{"formula": "Sc-Ni-Ru-Ir compound Sc6Ni2RuIr3", "sg": "C2/m, monoclinic", "xc": "r2SCAN meta-GGA", "cell volume (Z = 2) [Å³]": 389.9, "volume per atom [Å³]": 16.25}
{"formula": "MgMn2Zn4O7 (magnesium manganese zinc oxide)", "sg": "R3m, rhombohedral", "xc": "DFT (PBEsol)", "remark": "not the ground state", "unit cell volume (hexagonal axes) [Å³]": 509.7, "number of formula units Z": 3}
{"formula": "CsAg4Se3 (cesium silver selenide)", "sg": "P4/mmm, tetragonal", "xc": "PET-OMAD-S (machine-learned potential)", "unit cell volume [Å³]": 195.1, "number of formula units Z": 1, "volume per atom [Å³]": 24.39}
{"formula": "VPdS2 (vanadium palladium sulfide)", "sg": "P-6m2, hexagonal", "xc": "r2SCAN meta-GGA", "unit-cell volume (Z = 1) [Å³]": 63.72, "volume per atom [Å³]": 15.93}
{"formula": "zinc indium selenide", "sg": "P-42m, tetragonal", "xc": "HSE06 hybrid DFT", "conventional cell volume [Å³]": 193.2, "number of atoms in the cell": 7}
{"formula": "CuAlCr2S6 (copper aluminum chromium sulfide)", "sg": "R3, rhombohedral", "xc": "MACE-MPA-0 (machine-learned potential)", "volume of the unit cell (hexagonal axes) [Å³]": 529.3, "number of atoms in the cell": 30, "volume per atom [Å³]": 17.64}
{"formula": "Cu-Cd compound Cu3Cd", "sg": "Pmmm, orthorhombic", "xc": "DFT (PBEsol)", "volume of the unit cell (Z = 1) [Å³]": 53.60, "volume per atom [Å³]": 13.40}
{"formula": "Li5Ru4O12 (lithium ruthenium oxide)", "sg": "P2/m, monoclinic", "xc": "r2SCAN meta-GGA", "conventional cell volume [Å³]": 219.9, "number of atoms in the cell": 21, "volume per atom [Å³]": 10.47}
{"formula": "YBe4Al4P8", "sg": "P-3m1", "xc": "r2SCAN meta-GGA", "volume of the unit cell (Z = 1) [Å³]": 305.5, "volume per atom [Å³]": 17.97}
{"formula": "GaAlP2 (gallium aluminum phosphide)", "sg": "P2/m, monoclinic", "xc": "r2SCAN meta-GGA", "unit-cell volume [Å³]": 166.3, "number of formula units Z": 2, "volume per atom [Å³]": 20.79}
{"formula": "rock-salt sodium chloride", "sg": "Fm-3m, cubic", "xc": "r2SCAN meta-GGA", "cell volume [Å³]": 177.1, "number of atoms in the cell": 8}
{"formula": "Ba-Ni-In compound BaNiIn", "sg": "P-6m2, hexagonal", "xc": "PET-OMat-S (machine-learned potential)", "volume of the conventional unit cell (Z = 1) [Å³]": 88.13, "volume per atom [Å³]": 29.38}